| Crystal | Symmetry | Theory | Volume of the unit cell (hexagonal axes, Z = 3) [Å³] | Volume per atom [Å³] |
|---|---|---|---|---|
| CaAg4As2 | R-3m, no. 166 | GGA-PBEsol | 399.8 | 19.04 |